Calculated properties

Cs2MnCl6 (space group Fm-3m) by r2SCAN+U+rVV10 => density 3.44 g/cm³, energy above competing phases -46 meV/atom
SrCr3Ga5 (space group P4/nmm) by r2SCAN (remark: the magnetic order is undecided) => largest atomic moment 3.27 μB, magnetisation 0.35 T, size of the spin polarisation at Fermi level 18 %
RbGd2CuS4 (space group Cmcm) by r2SCAN => electron mass (along a) 0.39 m_e, electron mass (along b) 1.1 m_e, electron mass (along c) 2.9 m_e
Li8SnO6 (space group R-3) by HSE06 => calculated band gap 5.92 eV
As2Ba2MnO2Zn2 (space group #139) by r2SCAN => thermal expansion at 300 K (a) 13.9 ppm/K, thermal expansion at 300 K (b) 13.9 ppm/K, thermal expansion at 300 K (c) 19.8 ppm/K
Pt3Sc2Ti (space group #71) by r2SCAN => interband ε2 (3 eV) 11, interband ε2 (5 eV) 13
BBr2MgO3TlZn (space group #146) by SevenNet-l3i5 (machine-learned potential) => shear modulus (Hill average) 11.90 GPa, Young's modulus (Hill average) 31.82 GPa, elastic constant C11 77.31 GPa, elastic constant C12 32.79 GPa, elastic constant C13 19.49 GPa, elastic constant C33 31.40 GPa
B19 MoRh by r2SCAN => mean phonon frequency (Mo) 171 cm-1, mean phonon frequency (Rh) 181 cm-1
Cs2LiTlBr5 (space group Cmc21) by r2SCAN+rVV10 => mean Bader charge (Cs) 0.84 e, mean Bader charge (Li) 0.92 e, mean Bader charge (Tl) 0.85 e, mean Bader charge (Br) -0.69 e
AlC2Zr3 MAX phase, neutral C vacancy, μ_C at the C-rich limit by r2SCAN => unrelaxed formation energy 3.21 eV, change of net moment 0.0 μB
chalcopyrite BeSiAs2 (space group I-42d), Si vacancy, in the growth that favours it most by r2SCAN with HSE06 band edges (remark: further charges may be stable) => formation energy with Fermi level at valence band top (charge -4) 8.65 eV
PdPtSbO6 (space group C2/c) by r2SCAN => magnetic moment 0.00 μB per atom
CrO6PdTe (space group #102) by r2SCAN => spin polarisation of current 33 %
As7Ga8Sb (space group #216) by HSE06 => calculated band gap 0.91 eV
C8H6O2 (space group P21/c) by r2SCAN+D3(BJ)-ATM => formation energy -0.17 eV per atom
Se4TeZn5 (space group #160) by r2SCAN (remark: signs depend on the cell's orientation) => piezoelectric stress coefficient (e15) 0.02 C/m², piezoelectric stress coefficient (e22) 0.04 C/m², piezoelectric stress coefficient (e31) 0.04 C/m², piezoelectric stress coefficient (e33) 0.00 C/m²